First-principles data

compound  space group  functional  zero-point energy by r2SCAN [meV per atom]  top of the phonon spectrum by r2SCAN [cm⁻¹]  lowest phonon among the waves that double the cell (negative if imaginary) by r2SCAN [cm⁻¹]  ratio of the lowest phonon gap's upper edge to its lower (1 if there is no gap) by r2SCAN  harmonic heat capacity per volume at 298 K by r2SCAN [MJ/(m³·K)]
In5 Li5 Ni3 O15 Zn2  Cmcm  harmonic phonons (r2SCAN, with PBEsol+U's Born charges)  57.2  678  17  1  3.26